DFT results

* rock-salt HgTe (Fm3̄m): MS2 volume of the conventional unit cell (8 atoms) 215.3 Å³
* Mo₃Al (Immm): r2SCAN meta-GGA cell volume 123.2 Å³, number of atoms in the cell 8
* CdHgS2 (P4/mmm): DFT (PBEsol) cell volume 80.37 Å³, number of formula units Z 1, volume per atom 20.09 Å³
* Sn3Si7 (I-4m2): DFT-LDA cell volume 467.8 Å³, number of formula units Z 2
* SrNiCl₆ (R3̄m): HSE06 hybrid DFT (remark: doubtful: it relaxed to a cell whose proportions differ from the given one's by over 8%) unit cell volume (hexagonal axes, 24 atoms) 697.8 Å³
* Fe3GaSi2 (P4/mmm): HISS volume of the conventional unit cell (Z = 1) 61.40 Å³
* WBO₄ (I4₁/amd): r2SCAN+U volume of the conventional unit cell 213.4 Å³, number of formula units Z 4
* GeVP₃ (Pnma): DFT (PBE) conventional cell volume (Z = 4) 361.4 Å³
* zircon-type EuVO₄: AM05 unit-cell volume 334.1 Å³, number of formula units Z 4
* Y2Ga3N5 (Immm): PET-MAD-S 1.6 (machine-learned potential) cell volume (20 atoms) 234.2 Å³
* Sr₃Ir₂Ga₄ (C2/m): DFT (PBEsol) volume of the unit cell 410.8 Å³, number of atoms in the cell 18
* Cu₂Cd₂O₅ (C2/c): r2SCAN meta-GGA volume of the conventional unit cell 452.2 Å³, number of atoms in the cell 36, volume per atom 12.56 Å³